Computed values

Crystal; Symmetry; System; Theory; E_strained − E_unstrained [meV atom⁻¹]; Mean in-plane stress σ_∥ (positive = tensile) [GPa]
AuAgCl6; P312; +0.75% biaxial strain in the (0001) plane; DFT (PBEsol); 0.240; 0.325
CdZn2O3; #156; (10-10)-plane biaxial strain: +2.25%, cell clamped out of plane; r2SCAN meta-GGA; 11.95; 6.232